Calculated properties

Task: estimate the BEEF-vdW result for Y2ZrTaAs2 (Immm).
Answer: volume of the unit cell 257.3 Å³ and number of formula units Z 2